DFT results

With r²SCAN, we obtain for trigonal MoW4TaP6 (space group #156) a density of 9.881 g/cm³, a mean distance to the nearest neighbour of 2.387 Å, a lattice constant a of 3.104 Å, a lattice constant c of 24.14 Å and a mean distance from the P site to its 4 nearest neighbours of 2.402 Å.
With r²SCAN, we obtain for Ca2RhAg3 (space group R-3m) a bulk modulus of 79 GPa.
Calculations on orthorhombic Al2IrSc (space group #63) with r²SCAN yield a permittivity at 633 nm (ε1) of -2.8 and a permittivity at 633 nm (ε2) of 17.
With r²SCAN, we obtain for orthorhombic CrAlS3 (space group #62) (for T = 600 K) a frequency below which heat is carried in 100 nm grains (50%) of 96 cm-1 and a frequency below which heat is carried in 100 nm grains (90%) of 181 cm-1.